Simulation summary

According to r2SCAN+rVV10, the (202̄1) face of barium disilicide (BaSi₂) in P6/mmm, No. 191 has a γ_surf of 0.70 J/m2. At the r2SCAN+rVV10 level, YCsTe₂ in P6₃/mmc, No. 194 shows an electron effective mass m* of 0.49 m_e.